Ba$_3$Ga$_4$Pd$_4$ in #217 by DFT (r2SCAN) -> electric field gradient (EFG) V$_{zz}$ at barium nuclei -22.5 ×10²¹ V/m², η of the EFG at Ba 0.00, unsigned quadrupole coupling constant (QCC) of Ba 128 MHz, highest Ba NQR frequency 64.1 MHz, electric field gradient (EFG) V$_{zz}$ at palladium nuclei -2.65 ×10²¹ V/m², η of the EFG at Pd 0.00
SrAgMnCl6 in P-31c by r2SCAN+U+rVV10 -> electric field gradient (EFG) V$_{zz}$ at silver nuclei -0.43 ×10²¹ V/m², η of the EFG at Ag 0.00, electric field gradient (EFG) V$_{zz}$ at strontium nuclei 3.36 ×10²¹ V/m², η of the EFG at Sr 0.00, unsigned quadrupole coupling constant (QCC) of Sr 24.8 MHz, highest Sr NQR frequency 4.13 MHz
AsSe$_4$Y in #2 by r2SCAN+rVV10 -> electric field gradient (EFG) V$_{zz}$ at yttrium nuclei -2.98 ×10²¹ V/m², η of the EFG at Y 0.55, electric field gradient (EFG) V$_{zz}$ at arsenic nuclei -3.43 ×10²¹ V/m², η of the EFG at As 0.34, unsigned quadrupole coupling constant (QCC) of As 25.8 MHz, highest As NQR frequency 13.2 MHz
As$_2$CaIr$_2$ in #154 by DFT (r2SCAN) -> electric field gradient (EFG) V$_{zz}$ at calcium nuclei -1.54 ×10²¹ V/m², η of the EFG at Ca 0.26, unsigned quadrupole coupling constant (QCC) of Ca 1.52 MHz, highest Ca NQR frequency 0.323 MHz, electric field gradient (EFG) V$_{zz}$ at arsenic nuclei -8.29 ×10²¹ V/m², η of the EFG at As 0.36
CuNiO$_4$Rb$_2$ in #43 by r2SCAN+U -> electric field gradient (EFG) V$_{zz}$ at copper nuclei -7.82 ×10²¹ V/m², η of the EFG at Cu 0.39, unsigned quadrupole coupling constant (QCC) of Cu 41.6 MHz, highest Cu NQR frequency 21.3 MHz, electric field gradient (EFG) V$_{zz}$ at nickel nuclei -13.9 ×10²¹ V/m², η of the EFG at Ni 0.57
AlMg$_3$Sr$_4$ in #123 by DFT (r2SCAN) -> electric field gradient (EFG) V$_{zz}$ at aluminum nuclei -0.76 ×10²¹ V/m², η of the EFG at Al 0.00, unsigned quadrupole coupling constant (QCC) of Al 2.70 MHz, highest Al NQR frequency 0.810 MHz
Cu$_4$La$_7$O$_{24}$Sn$_4$Sr in #6 by DFT (r2SCAN) -> electric field gradient (EFG) V$_{zz}$ at strontium nuclei -8.62 ×10²¹ V/m², η of the EFG at Sr 0.92, unsigned quadrupole coupling constant (QCC) of Sr 63.5 MHz, highest Sr NQR frequency 9.82 MHz
LiO$_7$P$_2$Rh in #4 by DFT (r2SCAN) -> electric field gradient (EFG) V$_{zz}$ at lithium nuclei 0.147 ×10²¹ V/m², η of the EFG at Li 0.86, unsigned quadrupole coupling constant (QCC) of Li 0.142 MHz, highest Li NQR frequency 0.079 MHz, electric field gradient (EFG) V$_{zz}$ at rhodium nuclei 3.42 ×10²¹ V/m², η of the EFG at Rh 0.84
N$_8$Sr$_3$Th$_3$U in #166 by DFT (r2SCAN) -> electric field gradient (EFG) V$_{zz}$ at strontium nuclei -7.37 ×10²¹ V/m², η of the EFG at Sr 0.62, unsigned quadrupole coupling constant (QCC) of Sr 54.4 MHz, highest Sr NQR frequency 8.78 MHz, electric field gradient (EFG) V$_{zz}$ at thorium nuclei 52.5 ×10²¹ V/m², η of the EFG at Th 0.48
La6GaTe5 in C2/m by r2SCAN+rVV10 -> electric field gradient (EFG) V$_{zz}$ at gallium nuclei 0.36 ×10²¹ V/m², η of the EFG at Ga 0.88, unsigned quadrupole coupling constant (QCC) of Ga 1.50 MHz, highest Ga NQR frequency 0.843 MHz
Tl3AsO4 in P63 by DFT (r2SCAN) -> electric field gradient (EFG) V$_{zz}$ at thallium nuclei -15.4 ×10²¹ V/m², η of the EFG at Tl 0.09, electric field gradient (EFG) V$_{zz}$ at arsenic nuclei 2.52 ×10²¹ V/m², η of the EFG at As 0.00, unsigned quadrupole coupling constant (QCC) of As 18.9 MHz, highest As NQR frequency 9.46 MHz
B$_3$V in #12 by DFT (r2SCAN) -> electric field gradient (EFG) V$_{zz}$ at vanadium nuclei -3.71 ×10²¹ V/m², η of the EFG at V 0.29, unsigned quadrupole coupling constant (QCC) of V 4.66 MHz, highest V NQR frequency 0.990 MHz
C6H16F6N2OTi in P-1 by r2SCAN+rVV10 -> electric field gradient (EFG) V$_{zz}$ at oxygen nuclei -13.4 ×10²¹ V/m², η of the EFG at O 0.83, unsigned quadrupole coupling constant (QCC) of O 8.31 MHz, highest O NQR frequency 2.26 MHz
AlPdZr in #189 by DFT (r2SCAN) -> electric field gradient (EFG) V$_{zz}$ at zirconium nuclei 3.22 ×10²¹ V/m², η of the EFG at Zr 0.39, unsigned quadrupole coupling constant (QCC) of Zr 13.7 MHz, highest Zr NQR frequency 4.00 MHz, electric field gradient (EFG) V$_{zz}$ at aluminum nuclei 0.81 ×10²¹ V/m², η of the EFG at Al 0.70
La3CuSi2 in Pnma by DFT (r2SCAN) -> electric field gradient (EFG) V$_{zz}$ at copper nuclei 7.81 ×10²¹ V/m², η of the EFG at Cu 0.13, unsigned quadrupole coupling constant (QCC) of Cu 41.5 MHz, highest Cu NQR frequency 20.8 MHz
FeMn in #51 by DFT (r2SCAN) -> electric field gradient (EFG) V$_{zz}$ at manganese nuclei 0.99 ×10²¹ V/m², η of the EFG at Mn 0.06, unsigned quadrupole coupling constant (QCC) of Mn 7.90 MHz, highest Mn NQR frequency 2.37 MHz, electric field gradient (EFG) V$_{zz}$ at iron nuclei -1.87 ×10²¹ V/m², η of the EFG at Fe 0.03
Sr2NpMoO6 in P21/c by r2SCAN+U -> electric field gradient (EFG) V$_{zz}$ at strontium nuclei -4.82 ×10²¹ V/m², η of the EFG at Sr 0.28, unsigned quadrupole coupling constant (QCC) of Sr 35.5 MHz, highest Sr NQR frequency 5.88 MHz, electric field gradient (EFG) V$_{zz}$ at molybdenum nuclei -0.51 ×10²¹ V/m², η of the EFG at Mo 0.83
Mg4TiPd5 in P4/mmm by DFT (r2SCAN) -> electric field gradient (EFG) V$_{zz}$ at titanium nuclei 0.73 ×10²¹ V/m², η of the EFG at Ti 0.00, unsigned quadrupole coupling constant (QCC) of Ti 4.36 MHz, highest Ti NQR frequency 0.934 MHz
GeNbTe in #129 by r2SCAN+rVV10 -> electric field gradient (EFG) V$_{zz}$ at germanium nuclei -13.1 ×10²¹ V/m², η of the EFG at Ge 0.00, unsigned quadrupole coupling constant (QCC) of Ge 61.9 MHz, highest Ge NQR frequency 10.3 MHz, electric field gradient (EFG) V$_{zz}$ at niobium nuclei -2.52 ×10²¹ V/m², η of the EFG at Nb 0.00
As$_4$HfNi$_3$PdTi$_2$ in #6 by DFT (r2SCAN) -> electric field gradient (EFG) V$_{zz}$ at hafnium nuclei -11.6 ×10²¹ V/m², η of the EFG at Hf 0.19, unsigned quadrupole coupling constant (QCC) of Hf 944 MHz, highest Hf NQR frequency 202 MHz
C$_8$H$_{11}$N$_4$NaO$_8$ in #2 by r2SCAN+rVV10 -> electric field gradient (EFG) V$_{zz}$ at sodium nuclei 0.55 ×10²¹ V/m², η of the EFG at Na 0.86, unsigned quadrupole coupling constant (QCC) of Na 1.40 MHz, highest Na NQR frequency 0.779 MHz
Au$_3$Ca$_2$Ga$_4$Pd in #115 by DFT (r2SCAN) -> electric field gradient (EFG) V$_{zz}$ at calcium nuclei 0.93 ×10²¹ V/m², η of the EFG at Ca 0.06, unsigned quadrupole coupling constant (QCC) of Ca 0.914 MHz, highest Ca NQR frequency 0.196 MHz, electric field gradient (EFG) V$_{zz}$ at palladium nuclei 3.71 ×10²¹ V/m², η of the EFG at Pd 0.00
HSSeU in #160 by r2SCAN+rVV10 -> electric field gradient (EFG) V$_{zz}$ at sulfur nuclei 1.19 ×10²¹ V/m², η of the EFG at S 0.00, unsigned quadrupole coupling constant (QCC) of S 2.00 MHz, highest S NQR frequency 0.998 MHz
C$_{16}$H$_{13}$IN$_2$O in #2 by r2SCAN+rVV10 -> electric field gradient (EFG) V$_{zz}$ at oxygen nuclei 16.1 ×10²¹ V/m², η of the EFG at O 0.82, unsigned quadrupole coupling constant (QCC) of O 9.99 MHz, highest O NQR frequency 2.72 MHz, electric field gradient (EFG) V$_{zz}$ at iodine nuclei 107 ×10²¹ V/m², η of the EFG at I 0.06